Computed values

compound & symmetry & case & method & remark & result \\
\hline
B2 RuV & - & +3% biaxial strain in the (110) plane, other dimensions held & LDA & - & near-Fermi-level density of states (DOS, window half-width ≈ 0.2 eV) 1.869 states/eV per atom; ⟨vF⟩ 2.655 10⁵ m/s; total energy per atom referenced to zero strain 44.56 meV per atom; half-trace of the in-plane stress tensor (compression negative) 16.82 GPa \\
tetragonal Ni3O4Sr & P4/mmm, no. 123 & - & r2SCAN & - & near-Fermi-level density of states (DOS, window half-width ≈ 0.2 eV) 0.443 states/eV per atom; largest atomic spin magnetic moment 0.967 μ_B \\
α-PtTi & - & +2% biaxial strain in the (001) plane & HSE06 & - & near-Fermi-level density of states (DOS, window half-width ≈ 0.2 eV) 0.668 states/eV per atom; ⟨vF⟩ 4.087 10⁵ m/s; total energy per atom referenced to zero strain 15.26 meV per atom; half-trace of the in-plane stress tensor (compression negative) 7.417 GPa \\
hexagonal HfPV & P-62m, no. 189 & - & PBEsol & - & near-Fermi-level density of states (DOS, window half-width ≈ 0.2 eV) 0.945 states/eV per atom; spin polarization near EF -22.87 %; shear modulus (VRH average) 106.9 GPa; Hill-averaged Young's modulus 269.0 GPa; elastic tensor component C11 319.5 GPa; elastic tensor component C12 131.5 GPa \\
orthorhombic BiIn2Te & Cmcm, no. 63 & - & PBEsol & - & near-Fermi-level density of states (DOS, window half-width ≈ 0.2 eV) 0.304 states/eV per atom \\
tetragonal AlHf4P & P4/mcc, no. 124 & (101) slab, 8.2 Å film & PBEsol & - & near-Fermi-level density of states (DOS, window half-width ≈ 0.2 eV) 0.839 states/eV per atom \\
tetragonal ordered Hf0.4Ti0.6N & I4/mmm, no. 139 & - & vdW-DF & - & near-Fermi-level density of states (DOS, window half-width ≈ 0.2 eV) 0.399 states/eV per atom \\
ScTa2Al4 & I4/mmm & - & AM05 & - & near-Fermi-level density of states (DOS, window half-width ≈ 0.2 eV) 0.410 states/eV per atom \\
tetragonal N2NbTi & P4/mmm, no. 123 & +1.6% biaxial strain in the (001) plane, other dimensions held & vdW-DF-cx & - & near-Fermi-level density of states (DOS, window half-width ≈ 0.2 eV) 0.495 states/eV per atom; ⟨vF⟩ 7.455 10⁵ m/s; half-trace of the in-plane stress tensor (compression negative) 11.53 GPa \\
tetragonal N2TeU2 & I4/mmm, no. 139 & +5.4% shear strain between [100] and [001] & PBEsol & - & near-Fermi-level density of states (DOS, window half-width ≈ 0.2 eV) 1.453 states/eV per atom; spin polarization near EF 97.80 %; largest atomic spin magnetic moment 1.455 μ_B; total energy per atom referenced to zero strain 6.384 meV per atom; shear stress component 2.075 GPa \\
orthorhombic Ba2IrO3 & Immm, no. 71 & (010) slab, 8.0 Å film & r2SCAN & - & near-Fermi-level density of states (DOS, window half-width ≈ 0.2 eV) 0.416 states/eV per atom \\
tetragonal Bi2F2OSr2Ti2 & I4/mmm, no. 139 & - & LDA & - & near-Fermi-level density of states (DOS, window half-width ≈ 0.2 eV) 0.398 states/eV per atom \\
tetragonal Ge2Ni2Zr & I4/mmm, no. 139 & - & HSE12s & - & near-Fermi-level density of states (DOS, window half-width ≈ 0.2 eV) 0.356 states/eV per atom \\
hexagonal ordered LaZnGe0.5Sn0.5 & P-6m2, no. 187 & - & SCAN+rVV10 & - & near-Fermi-level density of states (DOS, window half-width ≈ 0.2 eV) 0.613 states/eV per atom \\
tetragonal RuV7 & I4/mmm, no. 139 & -4.5% uniaxial strain along [001], other dimensions held & r2SCAN & - & near-Fermi-level density of states (DOS, window half-width ≈ 0.2 eV) 0.936 states/eV per atom; total energy per atom referenced to zero strain 29.38 meV per atom; uniaxial normal stress (compression negative) -17.04 GPa \\
monoclinic FeMnNi3Pt3 & C2/m, no. 12 & - & HSE06 & - & near-Fermi-level density of states (DOS, window half-width ≈ 0.2 eV) 0.261 states/eV per atom; spin polarization near EF -20.06 %; shear modulus (VRH average) 64.44 GPa; Hill-averaged Young's modulus 171.3 GPa; largest atomic spin magnetic moment 4.257 μ_B; Poisson's ratio νH in the Hill approximation 0.329 \\
orthorhombic AuBa2O3 & Immm, no. 71 & - & HSE06 & - & near-Fermi-level density of states (DOS, window half-width ≈ 0.2 eV) 0.059 states/eV per atom; shear modulus (VRH average) 37.45 GPa; Hill-averaged Young's modulus 97.74 GPa; Poisson's ratio νH in the Hill approximation 0.305; vL (polycrystal) 4.130 km/s; polycrystalline transverse sound velocity 2.188 km/s \\
ScNi4Au & F-43m & - & TASK & - & near-Fermi-level density of states (DOS, window half-width ≈ 0.2 eV) 0.928 states/eV per atom \\
rhombohedral Co3PtSi4 & R3, no. 146 & on the lattice of Co3NiSi4 & LDA & - & near-Fermi-level density of states (DOS, window half-width ≈ 0.2 eV) 0.395 states/eV per atom \\
tetragonal AuNPdSr2 & P4/mmm, no. 123 & - & LDA & - & near-Fermi-level density of states (DOS, window half-width ≈ 0.2 eV) 0.265 states/eV per atom \\
VRuPtAu & Pmmm & +3% biaxial strain in the (100) plane & r²SCAN+D3(BJ)-ATM & doubtful & near-Fermi-level density of states (DOS, window half-width ≈ 0.2 eV) 0.734 states/eV per atom; ⟨vF⟩ 3.184 10⁵ m/s; spin polarization near EF 75.69 %; largest atomic spin magnetic moment 1.677 μ_B; total energy per atom referenced to zero strain 20.68 meV per atom; half-trace of the in-plane stress tensor (compression negative) 6.928 GPa \\
tetragonal BiCa2Pd2 & P4/mbm, no. 127 & - & r²SCAN+rVV10+SOC & - & near-Fermi-level density of states (DOS, window half-width ≈ 0.2 eV) 0.438 states/eV per atom \\
beta-Cr2N & - & at 12 GPa & r2SCAN & - & near-Fermi-level density of states (DOS, window half-width ≈ 0.2 eV) 1.000 states/eV per atom \\
orthorhombic Ir4LiMgSn4 & Pmm2, no. 25 & -0.75% biaxial strain in the (001) plane & PBEsol & - & near-Fermi-level density of states (DOS, window half-width ≈ 0.2 eV) 0.412 states/eV per atom; half-trace of the in-plane stress tensor (compression negative) -1.209 GPa \\